Simulation summary

r2SCAN meta-GGA run on LiCaMgSiN3 (C2/m) finished: magnetic moment = 0.00 μB/atom
r2SCAN+rVV10 run on Fe₂ON (Cm) finished: magnetic moment = 0.00 μB/atom
r2SCAN meta-GGA run on ThRuC₂ (Amm2) finished: magnetic moment = 0.00 μB/atom
r2SCAN meta-GGA run on Ti₂Cu₃ (I4/mmm) finished: magnetic moment = 0.00 μB/atom
r2SCAN+rVV10 run on Na₄TiFe₂As₄ (I4̄2m) finished: magnetic moment = 0.00 μB/atom
r2SCAN meta-GGA run on Ca₂TiO₂S₂ (I4/mmm) finished: magnetic moment = 0.00 μB/atom
r2SCAN+rVV10 run on FeAu3Cl6 (R-3) finished: magnetic moment = 0.00 μB/atom
r2SCAN meta-GGA run on SrRh2B2 (Fddd) finished: magnetic moment = 0.00 μB/atom